PBEsol+DMFT gives Ta5NbN6 (space group P-62m) an electronic heat capacity coefficient γ of 5.59 mJ/(mol K²).

PBEsol+DMFT gives tetragonal Ge1 Mo4 Si1 (space group I422, tetragonal) an electronic heat capacity coefficient γ of 15.222 mJ/(mol K²).

PBEsol+DMFT gives tetragonal Al4 Co4 Ir2 Ni1 Pt1 Ti4 (space group I-42m, tetragonal) an electronic heat capacity coefficient γ of 67.12 mJ/(mol K²).

PBEsol+DMFT gives cubic Co1 Cu1 Ir1 Ti1 (space group F-43m, cubic) an electronic heat capacity coefficient γ of 13.780 mJ/(mol K²).

PBEsol+DMFT gives orthorhombic Al1 Au3 Ni4 (space group Fmmm, orthorhombic) an electronic heat capacity coefficient γ of 8.512 mJ/(mol K²).

PBEsol+DMFT predicts that tetragonal Au1 Ni1 Pd2 (space group P4/mmm, tetragonal) has an electronic heat capacity coefficient γ of 30.696 mJ/(mol K²).

PBEsol+DMFT predicts that rhombohedral C1 Ti2 Zn2 (space group R-3m, rhombohedral) has an electronic heat capacity coefficient γ of 5.200 mJ/(mol K²).

PBEsol+DMFT gives tetragonal Cr1 Fe5 Pd2 (space group I4/mmm, tetragonal) an electronic heat capacity coefficient γ of 119.44 mJ/(mol K²).

PBEsol+DMFT gives NbMo3Se8 (space group P-6m2) an electronic heat capacity coefficient γ of 8.09 mJ/(mol K²).

PBEsol+DMFT predicts that tetragonal Co8 Ta2 Ti1 W1 (space group P-4m2, tetragonal) (at 4 gigapascals) has an electronic heat capacity coefficient γ of 76.87 mJ/(mol K²).

PBEsol+DMFT predicts that Ta2W9Mo (space group P-3m1) (-0.8% biaxial strain in the (11-20) plane) has an electronic heat capacity coefficient γ of 9.54 mJ/(mol K²).

PBEsol+DMFT predicts that the (001) orthorhombic Cu1 S2 Sr1 surface (space group Cmcm, orthorhombic) (6.8 Å thick layer) has an electronic heat capacity coefficient γ of 17.692 mJ/(mol K²).

PBEsol+DMFT predicts that the (101) tetragonal Au1 Ni1 Sn4 surface (space group P4/mmm, tetragonal) (11.2 Å thick layer) has an electronic heat capacity coefficient γ of 6.960 mJ/(mol K²).

PBEsol+DMFT gives rhombohedral Al1 Co1 Ni2 (space group R-3m, rhombohedral) (in the unit cell of CoNi2Cu) an electronic heat capacity coefficient γ of 55.56 mJ/(mol K²).

PBEsol+DMFT predicts that tetragonal Ta3 V2 (space group I4/mmm, tetragonal) has an electronic heat capacity coefficient γ of 23.185 mJ/(mol K²).

PBEsol+DMFT gives tetragonal Co6 Ir1 Mo1 (space group P4/mmm, tetragonal) an electronic heat capacity coefficient γ of 58.200 mJ/(mol K²).

PBEsol+DMFT gives rhombohedral N1 Ti3 Zn1 (space group R-3m, rhombohedral) an electronic heat capacity coefficient γ of 10.375 mJ/(mol K²).

PBEsol+DMFT gives tetragonal Ba1 Rh2 Sb2 (space group I4/mmm, tetragonal) an electronic heat capacity coefficient γ of 9.470 mJ/(mol K²).

PBEsol+DMFT predicts that rhombohedral Mg2 Ni9 Sc1 (space group R-3m, rhombohedral) (+1% biaxial strain parallel to (0001)) has an electronic heat capacity coefficient γ of 63.54 mJ/(mol K²).

PBEsol+DMFT gives hexagonal Mo1 S2 Te2 Zr1 (space group P-6m2, hexagonal) an electronic heat capacity coefficient γ of 7.176 mJ/(mol K²).

PBEsol+DMFT gives tetragonal Co1 Ge2 Ni2 W1 (space group P4mm, tetragonal) an electronic heat capacity coefficient γ of 27.864 mJ/(mol K²).

PBEsol+DMFT predicts that tetragonal Ir3 Mg1 Nb2 (space group P4/mmm, tetragonal) has an electronic heat capacity coefficient γ of 12.882 mJ/(mol K²).

PBEsol+DMFT gives rhombohedral O8 Sb1 Ti3 Zn2 (space group R-3m, rhombohedral) an electronic heat capacity coefficient γ of 22.53 mJ/(mol K²).

PBEsol+DMFT predicts that the (11-20) surface of TiCoAl2 (space group R-3m) (6.9 Å film) has an electronic heat capacity coefficient γ of 28.952 mJ/(mol K²).

PBEsol+DMFT gives monoclinic Ag1 Ni4 Sb1 (space group C2/m, monoclinic) an electronic heat capacity coefficient γ of 19.272 mJ/(mol K²).

PBEsol+DMFT predicts that rhombohedral Mo2 O3 (space group R-3c, rhombohedral) ([11-20] axis strained uniaxially by +1.5%) has an electronic heat capacity coefficient γ of 1.175 mJ/(mol K²).

PBEsol+DMFT gives trigonal Te2 V1 (space group P-3m1, trigonal) an electronic heat capacity coefficient γ of 22.149 mJ/(mol K²).

PBEsol+DMFT predicts that ZrRh2Zn (space group Fm-3m) has an electronic heat capacity coefficient γ of 2.484 mJ/(mol K²).

PBEsol+DMFT predicts that CrB-type VB (space group Cmcm) has an electronic heat capacity coefficient γ of 1.822 mJ/(mol K²).

PBEsol+DMFT gives trigonal Co2 Ir1 Lu3 (space group P-3m1, trigonal) an electronic heat capacity coefficient γ of 12.192 mJ/(mol K²).

PBEsol+DMFT gives a (100)-oriented film of Ni1 Pt3 (approx. thickness 8 Å, W instead of the outermost Ni) an electronic heat capacity coefficient γ of 12.340 mJ/(mol K²).

PBEsol+DMFT predicts that Co2NiAl3 (space group P4/mmm) has an electronic heat capacity coefficient γ of 11.016 mJ/(mol K²).